NbTiMoS6 in P3m1, #156, -2% (0001) biaxial strain / HSE06+D3(BJ) / theoretical electronic band gap: 0.0 eV
Ba2CaSe3 in P-3m1, #164 / DFT (PBEsol) / frequency of the lowest Γ-point optical mode (negative values denote imaginary frequencies): 63.48 cm-1 / ε∞ (isotropic average): 5.715 / lattice thermal conductivity at 300 K, averaged over x, y and z: 3.449 W m⁻¹ K⁻¹ / basal-plane (⊥ c) lattice thermal conductivity at T = 300 K: 3.487 W m⁻¹ K⁻¹ / c-axis component of the lattice thermal conductivity tensor at 300 K: 3.372 W m⁻¹ K⁻¹ / mean κ_lat of the monoisotopic crystal at T = 300 K: 3.513 W m⁻¹ K⁻¹
Mg4CuAu5 in P4/mmm, #123 / r2SCAN meta-GGA / theoretical band gap with SOC: 0.00 eV
Ta5Fe4Ru in P4/mmm, #123 / r2SCAN+SOC / Ru orbital moment for magnetization along the c axis: -0.008 μB / orbital magnetic moment of ruthenium with spins along the a axis: 0.007 μB
Pt2Hg3Se2Te3 in C2/m, #12 / DFT-LDA / electronic density of states near the Fermi level (within about 0.2 eV): 0.464 states/eV per atom
LuV2O6 in P-1, #2 / r2SCAN+U / me* (DOS): 17 m_0 / conduction band effective density of states Nc at 300 K: 1.8e+21 cm^-3 / gap to the next-higher conduction band in the same spin channel: 0.00 eV / hole effective mass mp*: 17 m_0 / hole DOS mass mdh: 18 m_0 / VB effective density of states at 300 K: 1.9e+21 cm^-3
Pt9Cu2In in P4/mmm, #123, neutral Cu on the Pt site (site 2 of 4), periodic cell with 24 atoms / r2SCAN meta-GGA / electronic density of states near the Fermi level (within about 0.4 eV): 0.779 states/eV per atom
YScRhPt(110) surface in P4mm, #99, film 4.7 angstroms in thickness / DFT-LDA (remark: doubtful: it includes the strain energy of another functional's geometry) / E_surf: 1.4 J/m2
Ba2Pd4CuGe3 in P-4m2, #115 / r2SCAN meta-GGA / absorption cross section per unit volume of a small sphere in water from 400 to 700 nm: 28 μm²/μm³ / absorption cross section per unit volume of a small sphere in water from 700 to 1350 nm: 7.0 μm²/μm³
Rb12O5F2 in C2/m / r2SCAN+rVV10 / fluorine electric field gradient (Vzz): 0.81 ×10²¹ V/m² / ηQ(F): 0.28
As2Se3 in P-1, electrons / r2SCAN+SOC / Seebeck coefficient S at T = 600 K and doping concentration 1e+18 cm⁻³: -608 μV/K / Seebeck coefficient S at T = 600 K and doping concentration 1e+19 cm⁻³: -410 μV/K / Seebeck coefficient S at T = 600 K and doping concentration 1e+20 cm⁻³: -218 μV/K / Seebeck coefficient S at T = 600 K and doping concentration 1e+21 cm⁻³: -59 μV/K
chalcopyrite AgGaS2 in I-42d, Ga vacancy, in the growth that favours it most / r2SCAN with HSE06 band edges (remark: further charges may be stable) / formation energy at the VBM for charge state +3: 1.89 eV / formation energy at the VBM for charge state +2: 1.86 eV / formation energy at the VBM for charge state +1: 1.86 eV / formation energy at the VBM for charge state 0: 2.50 eV / formation energy at the VBM for charge state -2: 4.54 eV